{"compound": "Ti₁₀Si₃As₃", "space_group": "P6̄2m", "method": "r²SCAN", "bulk modulus B0 [GPa]": 142}
{"compound": "PtCuIn₄", "space_group": "I422", "method": "PET-OMat-S (machine-learned potential)", "bulk modulus B0 [GPa]": 86}
{"compound": "Ba6SrI14", "space_group": "R-3", "method": "r²SCAN", "bulk modulus B0 [GPa]": 21}
{"compound": "Ti₆AlAs₂", "space_group": "P6̄2m", "method": "r²SCAN", "bulk modulus B0 [GPa]": 134}
{"compound": "ZrGeO4", "space_group": "I41/a", "system": "on the r2SCAN structure", "method": "RPA", "bulk modulus B0 [GPa]": 236, "experiment": "bulk modulus = 238 GPa"}
{"compound": "Sc₂Pd₂Si₃", "space_group": "Cmcm", "method": "r²SCAN", "bulk modulus B0 [GPa]": 138}
{"compound": "MgHfF₆", "space_group": "Fm3̄m", "method": "GGA-PBEsol", "bulk modulus B0 [GPa]": 79}
{"compound": "TiNiCuAl", "space_group": "F-43m", "method": "optB86b-vdW", "bulk modulus B0 [GPa]": 156}
{"compound": "Ca₃PCl₃ perovskite", "method": "r²SCAN", "bulk modulus B0 [GPa]": 44}
{"compound": "Sr₅Ta₄O₁₅", "space_group": "P3̄m1", "method": "r²SCAN", "bulk modulus B0 [GPa]": 137}
{"compound": "Ti3Pd3Ge2Si", "space_group": "P-62m", "method": "r²SCAN", "bulk modulus B0 [GPa]": 169}
{"compound": "Mg₂Pd₂Ga", "space_group": "Immm", "method": "HISS", "bulk modulus B0 [GPa]": 88}